DFT results

* triclinic Al3Ga4Ag2 (space group P-1): DFT-r2SCAN ε″ (interband, 0.5 eV) 157, ε″ (interband, 0.75 eV) 118, ε″ (interband, 1 eV) 84, ε″ (interband, 1.25 eV) 63, ε″ (interband, 1.5 eV) 46, ε″ (interband, 2 eV) 32
* Li2PuN2 (space group P-3m1): DFT-r2SCAN ε″ (interband, 0.5 eV) 4.3, ε″ (interband, 0.75 eV) 8.1, ε″ (interband, 1 eV) 8.4, ε″ (interband, 1.25 eV) 7.3, ε″ (interband, 1.5 eV) 7.0, ε″ (interband, 2 eV) 4.0
* tetragonal Al4Pt3MgLa2 (space group P-4m2): DFT-r2SCAN ε″ (interband, 3 eV) 7.1, ε″ (interband, 5 eV) 8.8
* trigonal ZnFe2 (space group P-3m1): DFT-r2SCAN ε″ (interband, 3 eV) 13, ε″ (interband, 5 eV) 5.6
* tetragonal ZnPt2ScCa (space group I-4m2): DFT-r2SCAN ε″ (interband, 3 eV) 10, ε″ (interband, 5 eV) 7.4
* ScSnTe3 (space group P21/m): r2SCAN+rVV10 ε″ (interband, 3 eV) 11, ε″ (interband, 5 eV) 9.3
* HfTe2 (space group R-3m): r2SCAN+rVV10 ε″ (interband, 0.5 eV) 0.03, ε″ (interband, 0.75 eV) 0.04, ε″ (interband, 1 eV) 4.1, ε″ (interband, 1.25 eV) 9.9, ε″ (interband, 1.5 eV) 30, ε″ (interband, 2 eV) 9.9
* Sc5Ni4Ag (space group P4/mmm): DFT-r2SCAN ε″ (interband, 0.5 eV) 22, ε″ (interband, 0.75 eV) 17, ε″ (interband, 1 eV) 13, ε″ (interband, 1.25 eV) 9.4, ε″ (interband, 1.5 eV) 6.6, ε″ (interband, 2 eV) 6.7
* Mg5PtIn (space group P4/mmm): DFT-r2SCAN ε″ (interband, 3 eV) 9.2, ε″ (interband, 5 eV) 2.4
* tetragonal ZnPd3Ca4 (space group I4/mcm): DFT-r2SCAN ε″ (interband, 0.5 eV) 82, ε″ (interband, 0.75 eV) 58, ε″ (interband, 1 eV) 36, ε″ (interband, 1.25 eV) 24, ε″ (interband, 1.5 eV) 20, ε″ (interband, 2 eV) 10
* trigonal ordered Hf1.5Zr0.5CSb (space group P3m1): DFT-r2SCAN ε″ (interband, 3 eV) 13, ε″ (interband, 5 eV) 11
* La6Se5 (space group C2/m): r2SCAN+rVV10 ε″ (interband, 3 eV) 3.7, ε″ (interband, 5 eV) 5.5